LiPuBr3 (P21/m, no. 11) / r2SCAN+U / site-projected magnetic moment of Pu 5.58 Bohr magnetons
Pt2Ag3 (R-3m, no. 166) / SevenNet-l3i5 (machine-learned potential) / cell volume per atom 16.8 Å³ per atom
LaCoC2 (Cc, no. 9) / PBEsol / cell volume per atom 13.1 Å³ per atom
ScZrZn3 (Cmcm, no. 63) / r2SCAN / ρλ along the worst axis 41.2 ×10⁻¹⁶ Ω m²
Ba5PrCoHf5O18 (R3, no. 146) / mBJ (remark: 4f levels left out) / computed difference between the lowest direct gap and the fundamental band gap in mBJ 0.03 eV
Cu3Nb2O8 (P-1) / r2SCAN shifted to the HSE06 gap / refractive index at 31° from [001] at a wavelength of 589 nm 2.10 / index of refraction at 57° to the b-axis for a wavelength of 589 nm 2.30 / index of refraction at 33° to the b-axis for a wavelength of 589 nm 2.34
NaLiGaSbS4 (P2/m), on the lattice of NaLiScSbS4 / r2SCAN (remark: doubtful) / conduction-band effective mass 0.47 mₑ
Cu2O3 (Cmmm), neutral Cu interstitial, 30-atom cell / r2SCAN / maximum atomic displacement in the host lattice 0.279 Å
FeIr7 (Fm-3m, no. 225), at 20 GPa / SevenNet-l3i5 (machine-learned potential) (remark: not the ground state) / lowest Γ-point phonon frequency excluding acoustic modes (imaginary reported as negative) 64.67 cm-1
BaSrMgTeO6 (F-43m, no. 216), hole carriers / HSE06 with spin–orbit coupling / thermopower S with 1e+18 carriers/cm³ at 300 K 727 μV/K / thermopower S with 1e+19 carriers/cm³ at 300 K 529 μV/K / thermopower S with 1e+20 carriers/cm³ at 300 K 333 μV/K / thermopower S with 1e+21 carriers/cm³ at 300 K 151 μV/K
Mn2Pd8S (Immm) / r2SCAN / E_f -0.31 eV/atom
Mg3SnBr8 (R-3m), 119Sn Mössbauer spectrum / r2SCAN+rVV10 / Sn isomer shift relative to CaSnO3 or SnO2 4.32 mm/s / Mössbauer quadrupole splitting of tin -0.20 mm/s / electric field gradient V_zz at Sn 2.36 ×10²¹ V/m² / η_Q(Sn) 0.00
TaNb4Al (C2/m, no. 12) / r2SCAN / computed energy band gap 0.00 eV
K2LiPO4 (C2/m, no. 12) / HSE06 / computed minimum direct energy gap 6.77 eV / computed band gap with SOC 6.77 eV
Mg2NiO4 (Imma, no. 74), at 600 K / r2SCAN+U / median phonon MFP for thermal transport 35 nm / median group velocity of heat-carrying phonons 4.6 km/s / median heat-carrier lifetime 7.1 ps
La3Ni2Zn2 (C2/m, no. 12) / r2SCAN / CIELAB lightness 80 / a* 2 / yellowness (b*) 1 / CIELAB chroma C* 2
CsSm(CO3)2 (C2/c, no. 15), O monovacancy (V(O)), site 8f at 0.24 0.47 0.37 / r2SCAN with HSE06 band edges (remark: further charges may be stable) / zero-phonon energy for electron capture at a centre of charge +2 3.25 eV / classical energy barrier to non-radiative electron capture by the defect in charge state +2 0.06 eV
C15 LaPt2 (Fd-3m, no. 227) / PBEsol with spin–orbit coupling / phonon cutoff energy 26 meV
Cu2MgSiSe4 (I-42m), electrons / HSE06 with spin–orbit coupling / maximum PF/τ at 300 K 2.2 ×10¹⁰ W/(m K² s) / maximum PF/τ at 600 K 8.6 ×10¹⁰ W/(m K² s) / maximum PF/τ at 900 K 20 ×10¹⁰ W/(m K² s)
Ca2YSnN (P4/mmm, no. 123) / r2SCAN / absorption cross section per particle volume (C_abs/V) for a small sphere immersed in water, 400 to 700 nm 11 μm²/μm³ / absorption cross section per particle volume (C_abs/V) for a small sphere immersed in water, 700 to 1350 nm 4.7 μm²/μm³
YZr2Al (P4/mmm, no. 123) / r2SCAN / lowest Γ-point phonon frequency excluding acoustic modes (imaginary reported as negative) 137.5 cm-1 / e-ph resistivity at 300 K (I ∥ ab) 60.50 uOhm cm / e-ph resistivity at 300 K (I ∥ c) 40.45 uOhm cm / electron-phonon coupling constant λ 0.375 / electron mean free path at 300 K 5.078 nm
MnPd3Al2 (P4/mmm, no. 123) / r2SCAN / K_0 153 GPa
BaSrAgB2S6 (Cm) / HSE06 / computed energy band gap 0.00 eV
Y5In3 (Cmmm, no. 65) / r2SCAN / cell volume per atom 28.3 Å³ per atom
SrMg5Bi4 (P-3m1, no. 164) / r2SCAN with spin–orbit coupling (remark: The undoped crystal's own electrons and holes change the coefficient by 10 μV/K or more up to 10¹⁹ per cm³ at 300 K, up to 10²⁰ at 600 K and up to 10²⁰ at 900 K, and the second set's often at heavier doping and lower temperature too. Those values, of which some even have their sign reversed, hang on the gap, and on giving electrons and holes the same relaxation time. r2SCAN usually makes a gap too narrow. HSE06 gives these bands no gap) / undoped Seebeck coefficient at 300 K in the density-of-states scattering model 95 μV/K / undoped Seebeck coefficient at 600 K in the density-of-states scattering model 22 μV/K
potassium tetrachlorocobaltate (P21/m, no. 11) / r2SCAN+U+rVV10 / E(VB) − E(VB−1) in the spin channel of the valence-band maximum 0.00 eV
(NH4)2NaAlF6 (Fm-3m), holes / r2SCAN with spin–orbit coupling (remark: The holes are so heavy that they may hop rather than move in bands, which the calculation assumes) / thermopower S with 1e+18 carriers/cm³ at 900 K 908 μV/K / thermopower S with 1e+19 carriers/cm³ at 900 K 710 μV/K / thermopower S with 1e+20 carriers/cm³ at 900 K 511 μV/K / thermopower S with 1e+21 carriers/cm³ at 900 K 312 μV/K
Ti2WNi (P4/mmm, no. 123) / r2SCAN-L / cell volume per atom 14.8 Å³ per atom
NbMnFeGa (F-43m, no. 216) / r2SCAN / wavelength at the reflectance minimum 720 nm / dip reflectivity R_dip 48 %
TbErAc2O6 (P21/c) / r2SCAN / hole effective mass at 2° from the a axis 2.2 mₑ / hole effective mass along [010] 4.1 mₑ / hole effective mass at 2° from the normal to the ab plane 4.7 mₑ
Ag3Zn3In (P63/m, no. 176) / r2SCAN / Zn–Zn nearest-neighbor distance 2.70 Å / minimum silver–zinc bond distance d_min 2.71 Å / minimum silver–indium bond distance d_min 2.89 Å
CaNiGa2 (Cmcm) / r2SCAN / imaginary part of the interband dielectric function at 0.5 eV 44 / imaginary part of the interband dielectric function at 0.75 eV 44 / imaginary part of the interband dielectric function at 1 eV 29 / imaginary part of the interband dielectric function at 1.25 eV 20 / imaginary part of the interband dielectric function at 1.5 eV 17 / imaginary part of the interband dielectric function at 2 eV 12